DFT results

Crystal & Space group & Theory & Result & measured \\
\hline
Ta5CrFe4 & P4/mmm & r²SCAN & energy above hull (E$_{hull}$) 49 meV/atom; E$_{coh}$ per atom 6.22 eV/atom; total DOS at the Fermi energy 0.58 per eV per atom; unrenormalized Sommerfeld coefficient γ$_{0}$ 13.8 mJ/(mol K²); mass per unit volume 13.61 g/cm3; DFT+SOC formation energy -0.042 eV/atom & - \\
Zn$_{2}$AgSrGe & Imm2 & r²SCAN & energy above hull (E$_{hull}$) 67 meV/atom; E$_{coh}$ per atom 2.63 eV/atom; total DOS at the Fermi energy 0.32 per eV per atom; unrenormalized Sommerfeld coefficient γ$_{0}$ 3.80 mJ/(mol K²); mass per unit volume 6.40 g/cm3 & - \\
Zn$_{2}$LaSi$_{2}$ & P4/mmm & r²SCAN & energy above hull (E$_{hull}$) 81 meV/atom; E$_{coh}$ per atom 3.66 eV/atom; total DOS at the Fermi energy 0.28 per eV per atom; unrenormalized Sommerfeld coefficient γ$_{0}$ 3.30 mJ/(mol K²); mass per unit volume 5.78 g/cm3 & - \\
AgTiTe3 & P21/m & r2SCAN+rVV10 & energy above hull (E$_{hull}$) 86 meV/atom; E$_{coh}$ per atom 3.56 eV/atom; total DOS at the Fermi energy 0.35 per eV per atom; unrenormalized Sommerfeld coefficient γ$_{0}$ 4.10 mJ/(mol K²); mass per unit volume 6.46 g/cm3; DFT+SOC formation energy -0.438 eV/atom & - \\
TiV3In2C2 & P3m1 & r²SCAN & energy above hull (E$_{hull}$) 5 meV/atom; E$_{coh}$ per atom 5.36 eV/atom; total DOS at the Fermi energy 0.52 per eV per atom; unrenormalized Sommerfeld coefficient γ$_{0}$ 9.68 mJ/(mol K²); mass per unit volume 6.89 g/cm3 & - \\
AuAgHf$_{2}$ & P4mm & r²SCAN & energy above hull (E$_{hull}$) 0.0 meV/atom; E$_{coh}$ per atom 5.11 eV/atom; total DOS at the Fermi energy 0.49 per eV per atom; unrenormalized Sommerfeld coefficient γ$_{0}$ 4.56 mJ/(mol K²); mass per unit volume 14.26 g/cm3; DFT+SOC formation energy -0.366 eV/atom & - \\
Ca2Rh3Sb & R-3m & r²SCAN & energy above hull (E$_{hull}$) 0.0 meV/atom; E$_{coh}$ per atom 4.53 eV/atom; total DOS at the Fermi energy 0.52 per eV per atom; unrenormalized Sommerfeld coefficient γ$_{0}$ 7.32 mJ/(mol K²); mass per unit volume 7.43 g/cm3; DFT+SOC formation energy -0.686 eV/atom & - \\
SnTiS$_{3}$ & P2$_{1}$/m & r2SCAN+rVV10 & energy above hull (E$_{hull}$) 85 meV/atom; E$_{coh}$ per atom 4.56 eV/atom; total DOS at the Fermi energy 0.19 per eV per atom; unrenormalized Sommerfeld coefficient γ$_{0}$ 2.25 mJ/(mol K²); mass per unit volume 4.07 g/cm3; DFT+SOC formation energy -1.029 eV/atom & - \\
IrMoTa$_{2}$ & P4/mmm & r²SCAN & energy above hull (E$_{hull}$) 23 meV/atom; E$_{coh}$ per atom 7.62 eV/atom; total DOS at the Fermi energy 0.52 per eV per atom; unrenormalized Sommerfeld coefficient γ$_{0}$ 4.88 mJ/(mol K²); mass per unit volume 16.53 g/cm3; DFT+SOC formation energy -0.467 eV/atom & - \\
Rh2Ti4S9 & P-3c1 & r²SCAN & energy above hull (E$_{hull}$) 81 meV/atom; E$_{coh}$ per atom 4.98 eV/atom; total DOS at the Fermi energy 0.45 per eV per atom; unrenormalized Sommerfeld coefficient γ$_{0}$ 15.9 mJ/(mol K²); mass per unit volume 4.39 g/cm3 & - \\
Tl3PbCe3Se8 & R-3m & r2SCAN+rVV10 & energy above hull (E$_{hull}$) 67 meV/atom; E$_{coh}$ per atom 4.30 eV/atom; total DOS at the Fermi energy 0.75 per eV per atom; unrenormalized Sommerfeld coefficient γ$_{0}$ 26.4 mJ/(mol K²); mass per unit volume 6.58 g/cm3; DFT+SOC formation energy -1.269 eV/atom & - \\
SnAuNi$_{2}$ & Fm$\bar{3}$m & r²SCAN & energy above hull (E$_{hull}$) 76 meV/atom; E$_{coh}$ per atom 4.06 eV/atom; total DOS at the Fermi energy 0.49 per eV per atom; unrenormalized Sommerfeld coefficient γ$_{0}$ 4.64 mJ/(mol K²); mass per unit volume 12.47 g/cm3; DFT+SOC formation energy -0.066 eV/atom & - \\
ZnPt$_{2}$Ba$_{6}$ & P$\bar{3}$1m & r²SCAN & energy above hull (E$_{hull}$) 36 meV/atom; E$_{coh}$ per atom 3.29 eV/atom; total DOS at the Fermi energy 0.46 per eV per atom; unrenormalized Sommerfeld coefficient γ$_{0}$ 9.81 mJ/(mol K²); mass per unit volume 5.04 g/cm3; DFT+SOC formation energy -0.479 eV/atom & - \\
NbCaO$_{3}$ & R3c & r²SCAN & energy above hull (E$_{hull}$) 84 meV/atom; E$_{coh}$ per atom 6.44 eV/atom; total DOS at the Fermi energy 0.32 per eV per atom; unrenormalized Sommerfeld coefficient γ$_{0}$ 3.75 mJ/(mol K²); mass per unit volume 4.84 g/cm3 & - \\
FeSc$_{3}$C$_{4}$ & Immm & r²SCAN & energy above hull (E$_{hull}$) 0.0 meV/atom; E$_{coh}$ per atom 6.40 eV/atom; total DOS at the Fermi energy 0.25 per eV per atom; unrenormalized Sommerfeld coefficient γ$_{0}$ 4.72 mJ/(mol K²); mass per unit volume 4.42 g/cm3 & Sommerfeld coefficient = 16.96 mJ/(mol K²) (from linear C/T vs T^2 fit between 7 and 14 K, specific heat) \\
AuLa$_{6}$As$_{5}$ & C2/m & r2SCAN+rVV10 & energy above hull (E$_{hull}$) 43 meV/atom; E$_{coh}$ per atom 5.34 eV/atom; total DOS at the Fermi energy 0.48 per eV per atom; unrenormalized Sommerfeld coefficient γ$_{0}$ 13.6 mJ/(mol K²); mass per unit volume 6.61 g/cm3; DFT+SOC formation energy -1.631 eV/atom & - \\
PtIrCa$_{6}$Sr$_{2}$ & Fm$\bar{3}$m & r²SCAN & energy above hull (E$_{hull}$) 52 meV/atom; E$_{coh}$ per atom 3.23 eV/atom; total DOS at the Fermi energy 0.69 per eV per atom; unrenormalized Sommerfeld coefficient γ$_{0}$ 16.2 mJ/(mol K²); mass per unit volume 3.63 g/cm3; DFT+SOC formation energy -0.317 eV/atom & - \\
Pa$_{2}$Tl$_{3}$NaS$_{6}$ & C2/m & r2SCAN+rVV10 & energy above hull (E$_{hull}$) 51 meV/atom; E$_{coh}$ per atom 4.66 eV/atom; total DOS at the Fermi energy 0.37 per eV per atom; unrenormalized Sommerfeld coefficient γ$_{0}$ 10.6 mJ/(mol K²); mass per unit volume 6.80 g/cm3; DFT+SOC formation energy -1.262 eV/atom & - \\
TaCrMnGa & F-43m & r²SCAN & energy above hull (E$_{hull}$) 97 meV/atom; E$_{coh}$ per atom 4.49 eV/atom; total DOS at the Fermi energy 0.03 per eV per atom; unrenormalized Sommerfeld coefficient γ$_{0}$ 0.28 mJ/(mol K²); mass per unit volume 10.82 g/cm3; DFT+SOC formation energy -0.112 eV/atom & - \\
Ir$_{2}$SrGeAs & I4mm & r²SCAN & energy above hull (E$_{hull}$) 26 meV/atom; E$_{coh}$ per atom 5.26 eV/atom; total DOS at the Fermi energy 0.34 per eV per atom; unrenormalized Sommerfeld coefficient γ$_{0}$ 4.05 mJ/(mol K²); mass per unit volume 10.29 g/cm3; DFT+SOC formation energy -0.674 eV/atom & - \\
Zr$_{2}$Hf$_{3}$Sc & P$\bar{6}$2m & r²SCAN & energy above hull (E$_{hull}$) 13 meV/atom; E$_{coh}$ per atom 5.75 eV/atom; total DOS at the Fermi energy 0.61 per eV per atom; unrenormalized Sommerfeld coefficient γ$_{0}$ 8.64 mJ/(mol K²); mass per unit volume 9.21 g/cm3; DFT+SOC formation energy -0.008 eV/atom & - \\
FeCrIrO6 & P-31c & r2SCAN+U & energy above hull (E$_{hull}$) 90 meV/atom; total DOS at the Fermi energy 0.11 per eV per atom; unrenormalized Sommerfeld coefficient γ$_{0}$ 2.25 mJ/(mol K²); mass per unit volume 7.13 g/cm3; DFT+SOC formation energy -1.460 eV/atom & - \\
EuOs$_2$P$_2$ & No. 139 & r²SCAN & energy above hull (E$_{hull}$) 8 meV/atom; E$_{coh}$ per atom 5.83 eV/atom; total DOS at the Fermi energy 0.47 per eV per atom; unrenormalized Sommerfeld coefficient γ$_{0}$ 5.50 mJ/(mol K²); mass per unit volume 11.18 g/cm3; DFT+SOC formation energy -0.767 eV/atom & - \\
Ta6Zn7 & R-3m & r²SCAN & energy above hull (E$_{hull}$) 0.0 meV/atom; E$_{coh}$ per atom 4.62 eV/atom; total DOS at the Fermi energy 0.33 per eV per atom; unrenormalized Sommerfeld coefficient γ$_{0}$ 10.0 mJ/(mol K²); mass per unit volume 12.92 g/cm3; DFT+SOC formation energy -0.154 eV/atom & - \\
Zn$_{5}$Ca$_{6}$Si & Cmmm & r²SCAN & energy above hull (E$_{hull}$) 67 meV/atom; E$_{coh}$ per atom 2.32 eV/atom; total DOS at the Fermi energy 0.47 per eV per atom; unrenormalized Sommerfeld coefficient γ$_{0}$ 13.3 mJ/(mol K²); mass per unit volume 3.42 g/cm3 & - \\
Zn$_{2}$Ni$_{5}$Nb & I4/mmm & r²SCAN & energy above hull (E$_{hull}$) 0.0 meV/atom; E$_{coh}$ per atom 4.35 eV/atom; total DOS at the Fermi energy 0.34 per eV per atom; unrenormalized Sommerfeld coefficient γ$_{0}$ 6.32 mJ/(mol K²); mass per unit volume 9.08 g/cm3 & - \\
Cu$_{2}$SrKF$_{8}$ & I$\bar{4}$ & r²SCAN & energy above hull (E$_{hull}$) 93 meV/atom; E$_{coh}$ per atom 4.00 eV/atom; total DOS at the Fermi energy 0.16 per eV per atom; unrenormalized Sommerfeld coefficient γ$_{0}$ 4.6 mJ/(mol K²); mass per unit volume 4.10 g/cm3 & - \\
Cu$_{2}$MgCa$_{2}$ & C2/c & r²SCAN & energy above hull (E$_{hull}$) 17 meV/atom; E$_{coh}$ per atom 2.83 eV/atom; total DOS at the Fermi energy 0.53 per eV per atom; unrenormalized Sommerfeld coefficient γ$_{0}$ 6.25 mJ/(mol K²); mass per unit volume 3.33 g/cm3 & - \\
Pt$_{2}$IrRh & Pmm2 & r²SCAN & energy above hull (E$_{hull}$) 36 meV/atom; E$_{coh}$ per atom 5.97 eV/atom; total DOS at the Fermi energy 1.27 per eV per atom; unrenormalized Sommerfeld coefficient γ$_{0}$ 11.92 mJ/(mol K²); mass per unit volume 19.47 g/cm3; DFT+SOC formation energy 0.006 eV/atom & - \\
Y$_{6}$CAs$_{2}$ & P2$_{1}$/c & r²SCAN & energy above hull (E$_{hull}$) 24 meV/atom; E$_{coh}$ per atom 5.15 eV/atom; total DOS at the Fermi energy 0.41 per eV per atom; unrenormalized Sommerfeld coefficient γ$_{0}$ 8.82 mJ/(mol K²); mass per unit volume 5.15 g/cm3 & - \\
Rh$_{2}$NbMg & Fm$\bar{3}$m & r²SCAN & energy above hull (E$_{hull}$) 28 meV/atom; E$_{coh}$ per atom 5.29 eV/atom; total DOS at the Fermi energy 0.77 per eV per atom; unrenormalized Sommerfeld coefficient γ$_{0}$ 7.32 mJ/(mol K²); mass per unit volume 8.76 g/cm3 & - \\
In$_{2}$Sr$_{10}$N$_{3}$ & C2/m & r2SCAN+rVV10 & energy above hull (E$_{hull}$) 44 meV/atom; E$_{coh}$ per atom 3.18 eV/atom; total DOS at the Fermi energy 0.06 per eV per atom; unrenormalized Sommerfeld coefficient γ$_{0}$ 2.2 mJ/(mol K²); mass per unit volume 4.14 g/cm3 & - \\